DFT results

CsYCoF6 (P21/m) was studied in PBE+U (remark: another spin order may be lower), where its total spin moment equals 3.00 μB/formula unit.

Within DFT-r2SCAN, Sr4ScIrSb2O12 (R-3) is found to have a magnetic moment of 0.00 μB/formula unit.

Within DFT-PBEsol, LiTiSe₂ (R3̄m, No. 166) is found to have a magnetic moment per formula unit of 0.26 μB.

Be₁₃Se₁₅ (Cm, No. 8) was studied in r2SCAN+rVV10, where its total spin moment per formula unit equals 0.00 μB.

Within BLYP, Sc₂Al (P6₃/mmc, No. 194) is found to have a net magnetic moment of 0.00 μB per formula unit.

Within DFT-r2SCAN, CrAgGe2 (Cmmm) is found to have a total spin moment of 0.05 μB/formula unit.

Within DFT-r2SCAN, Tm₂Cd₂Zn₁₅ (R3̄m, No. 166) (remark: 4f moments left out) is found to have a magnetic moment per formula unit of 0.00 μB.

Within DFT-r2SCAN, Sc₃Hf₂Si₃ (P6₃/mcm, No. 193) is found to have a total magnetic moment of 0.00 μB/formula unit.